{"compound": "Sm2Sn2O7", "space_group": "Fd-3m", "system": "at 600 K", "method": "r2SCAN", "heat-carrier mean free path (median) [nm]": 40, "v_median of heat-carrying phonons [km/s]": 3.4, "median relaxation time τ of the heat carriers [ps]": 9.1}
{"compound": "Be4BaLi2O6", "space_group": "P4/ncc, tetragonal", "system": "at 600 K", "method": "r2SCAN", "heat-carrier mean free path (median) [nm]": 8.8, "v_median of heat-carrying phonons [km/s]": 2.9, "median relaxation time τ of the heat carriers [ps]": 3.0}